Cmcm ScSi(001) deposited on Pm-3m YPt3(111) was studied in r2SCAN+rVV10, where its ideal work of separation equals 3.38 J/m^2, its minimum interfacial distance equals 2.35 Å and its interfacial contact potential equals -0.745 eV.
Within r2SCAN+rVV10, Na2UPu2S6 (space group C2/m) is found to have a calculated E_g (direct) of 0.38 eV and a calculated E_g (with SOC) of 0.22 eV.
Within r²SCAN, Rh5Ir6Cu (space group Immm) is found to have a density of electronic states at ε_F of 1.19 per eV per atom.
Within r²SCAN, Nb2Cr2CN2 (space group Imm2) is found to have a density of states within about 0.2 eV of the Fermi energy of 0.326 states/eV per atom, a spin polarization near the Fermi level of -18.84 % and a max. atomic spin moment m_s of 2.446 Bohr magnetons.
Within r2SCAN+rVV10, SrSnOTe (space group Pnma) is found to have an occupation n_5s per Te atom of 1.8, an occupied Te 5s band center relative to the valence band maximum of -11.26 eV, an occupation n_5p per Te atom of 4.7 and an occupied Te 5p band center relative to the valence band maximum of -2.55 eV.
PdAl4Si (space group I41/amd) was studied in r²SCAN, where its 400–700 nm absorption cross section per volume of a sphere in water in the small-particle limit equals 7.8 μm²/μm³ and its 700–1350 nm absorption cross section per volume of a sphere in water in the small-particle limit equals 3.6 μm²/μm³.
Within GW (G0W0@PBEsol), WC-type tantalum(IV) carbide is found to have a calculated band gap E_g of 0.00 eV.
Within r2SCAN+rVV10, Y5GaBi2 (space group Pnma) is found to have a magnitude of the Bi quadrupole coupling constant of 118 MHz and a highest Bi NQR frequency of 19.0 MHz.
HfTiNb (space group C2/m) was studied in r²SCAN, where its density of electronic states at ε_F equals 1.05 per eV per atom.
Within r2SCAN with HSE06 band edges, a Li-on-Be substitution (LiBe) in orthorhombic beryllium silicon nitride (under the most favorable growth conditions for the defect) (remark: further charges may be stable) is found to have a defect formation energy E^f for a mid-gap Fermi level of 0.62 eV.
Zr2MoCo (space group P4/mmm) was studied in r²SCAN, where its bulk modulus K equals 140 GPa.
a (1 0 1)-oriented Ti4CuBi2 surface (space group I4/mcm) (4.4 Å thin film) was studied in r²SCAN, where its average nearest-neighbor distance equals 2.604 Å, its film thickness t from the outermost nuclear positions equals 3.927 Å and its closest atom–atom distance equals 2.386 Å.
CH7N7O4 (space group Pc) was studied in r2SCAN+rVV10, where its effective mass of electrons equals 20.00 m_e.
Within r²SCAN, CaZn2N2 (space group P-3m1) is found to have a Ca-projected ⟨ω_ph⟩ of 229 cm⁻¹, a Zn-projected ⟨ω_ph⟩ of 176 cm⁻¹ and a N-projected ⟨ω_ph⟩ of 433 cm⁻¹.
Within r2SCAN+rVV10, SrB2Se4 (space group R-3) is found to have an energy above the convex hull of 53 meV atom⁻¹, a cohesive energy E_c of 4.39 eV/atom and a density of 3.98 g cm⁻³.
An O self-interstitial (O_{i}) in Bi2WO4(TeO3)2 (space group C2/c) (under the most favorable growth conditions for the defect) was studied in r2SCAN+rVV10 with HSE06 band edges (remark: further charges may be stable), where its E_form at the VBM (q = 0) equals 1.60 eV, its E_form at the VBM (q = -1) equals 3.89 eV and its E_form at the VBM (q = -2) equals 5.25 eV.
a (1 1 0)-oriented LaYGa2 surface (space group P4/mmm) (10.2 Å thin film) was studied in r²SCAN, where its electron work function equals 3.06 eV.
ZnRh2SnO6 (space group Cm) was studied in r2SCAN+rVV10, where its E_f equals -1.37 eV/atom.
Within HSE, Na2AlGeO3N (space group Pmn2_1) is found to have an E_f of -1.66 eV/atom.
Li2YAtO6 (space group R-3) was studied in r2SCAN shifted to the HSE06 gap, where its n_∞ equals 1.96, its high-frequency dielectric constant ε_∞ equals 3.85, its index of refraction at 589 nm equals 2.03, its long-wavelength birefringence equals 0.005, its birefringence (λ = 589 nm) equals 0.003 and its Abbe number equals 17.
Within r2SCAN+rVV10, Ba4PdSBr2 (space group P2/m) is found to have an E_f of -1.69 eV/atom.
AgZnF6 (space group P-31c) was studied in r²SCAN, where its in-plane (ab) electron effective mass equals 6.7 m_e and its electron effective mass along [001] equals 2.9 m_e.
Ta4Ir5Bi5 (space group I-4) was studied in HSE, where its volume equals 22.0 Å^3/atom.
Within r²SCAN, LaNiSiN (space group P4/nmm) is found to have an E_f of -1.20 eV/atom.
YAgF4 (space group I4_1md) was studied in r²SCAN, where its principal EFG component V_zz at the Ag site equals -9.87 ×10²¹ V/m², its η of the EFG at Ag equals 0.75, its principal EFG component V_zz at the Y site equals -4.34 ×10²¹ V/m² and its η of the EFG at Y equals 0.74.
PdAuIn2 (space group P4/mmm) (at 10 gigapascals) was studied in HSE, where its lowest q = 0 optical phonon frequency ν_opt (minus sign if imaginary) equals 72.97 cm⁻¹.
AgBi6S9 (space group C2/m) was studied in r2SCAN+rVV10, where its rigidity modulus equals 18.2 GPa, its modulus of elasticity in tension equals 48.8 GPa, its Poisson's ratio equals 0.34, its density equals 6.83 g cm⁻³, its inverse volume compressibility equals 49.1 GPa and its A_U equals 0.82.
Within HSE, La3AuN3 (space group P4/mmm) is found to have an E_f of -1.19 eV/atom.
Within r2SCAN shifted to the HSE06 gap, Na2Ru3O8 (space group C2/m) is found to have a 589 nm refractive index for polarization 8° off the c-axis of 2.32, a principal refractive index at 589 nm (axis close to the bc-plane normal) of 2.44 and a refractive index along the b axis at 589 nm of 3.76.
A Sc self-interstitial (Sc_{i}) in Ba3Sc4O9 (space group R-3m) was studied in r2SCAN with HSE06 band edges (remark: further charges may be stable), where its number of unpaired electrons in the +3 charge state equals 0.00, its number of unpaired electrons in the +2 charge state equals 1 and its number of unpaired electrons in the -1 charge state equals 0.00.
Within r²SCAN, YCu5Al7 (space group Imm2) is found to have a single-crystal elastic constant C44 of 78.9 GPa, a single-crystal elastic constant C55 of 80.0 GPa and a single-crystal elastic constant C66 of 79.6 GPa.
Within EAM (force field), Ta4WMo3 (space group Fmmm) is found to have a bulk modulus K of 223 GPa.